{"compound": "Ti4WC5", "space_group": "No. 166", "method": "GGA-PBEsol", "cell volume (hexagonal axes) [Å³]": 298.9, "number of atoms in the cell": 30}
{"compound": "CuFe2Ti2Zr", "space_group": "No. 107", "method": "r²SCAN", "cell volume (24 atoms) [Å³]": 342.3}
{"compound": "HfPd5Tl2", "space_group": "I4/mmm", "method": "r²SCAN", "cell volume [Å³]": 310.7, "number of atoms in the cell": 16}
{"compound": "AlGaSb2", "space_group": "No. 160", "method": "LDA", "cell volume (hexagonal axes) [Å³]": 337.2, "number of formula units Z": 3}
{"compound": "AlTi4GeC2", "space_group": "No. 187", "method": "GGA-PBEsol", "cell volume [Å³]": 106.5, "number of atoms in the cell": 8}
{"compound": "TiCuIn", "space_group": "Cmcm", "method": "r²SCAN", "cell volume [Å³]": 196.6, "number of formula units Z": 4}
{"compound": "NbTaLi2O6", "space_group": "No. 107", "method": "PET-OMat-S+D3(BJ) (machine-learned potential)", "cell volume [Å³]": 253.3, "number of formula units Z": 2}
{"compound": "In4PAs3", "space_group": "Amm2", "method": "GFN1-xTB (tight binding)", "cell volume (16 atoms) [Å³]": 442.5}
{"compound": "Ni13Lu5", "space_group": "No. 166", "method": "GGA-PBE", "cell volume (hexagonal axes) [Å³]": 772.2, "number of atoms in the cell": 54, "volume per atom [Å³]": 14.30}
{"compound": "Ru2Nb3TaSi4", "space_group": "No. 8", "method": "GGA-PBEsol", "cell volume (20 atoms) [Å³]": 295.7}
{"compound": "BeCo3Si4", "space_group": "No. 160", "method": "r²SCAN", "cell volume (hexagonal axes) [Å³]": 553.4, "number of atoms in the cell": 48}
{"compound": "Sn2Ru3Mn3Ge", "space_group": "No. 189", "method": "r²SCAN", "cell volume [Å³]": 143.6, "number of formula units Z": 1}